NbRhO4 [I4_1md, #109], temperature: 300 by Boltzmann equation in the hybrid HSE06 => HSE06-BTE ⟨κl⟩ at 300 K 10.79 W m-1 K-1, smallest eigenvalue of the HSE06 κl tensor at 300 K 9.80 W m-1 K-1, HSE06 Boltzmann-transport lattice thermal conductivity anisotropy (highest/lowest direction) at 300 K 1.14, mean relative phonon linewidth at 300 K (BTE, HSE06) 1.87 %, relative weight of the Wigner coherence term in κ_lat at 300 K (BTE with the HSE06 hybrid functional) 5.60 %
Si5C2N4 [P63cm], temperature: 300, grain: 20 by Boltzmann equation in the hybrid HSE06 => HSE06-BTE ⟨κl⟩ at 300 K 183.38 W m-1 K-1, phonon thermal conductivity κph in the direction where it is lowest, from the Boltzmann equation with HSE06 at 300 K 174.00 W m-1 K-1, HSE06 Boltzmann-transport lattice thermal conductivity anisotropy (highest/lowest direction) at 300 K 1.16, mean relative phonon linewidth at 300 K (BTE, HSE06) 0.17 %, relative weight of the Wigner coherence term in κ_lat at 300 K (BTE with the HSE06 hybrid functional) 0.16 %, HSE06 mean lattice thermal conductivity κ_lat at 300 K including boundary scattering in 20 nm grains 15.9 W m-1 K-1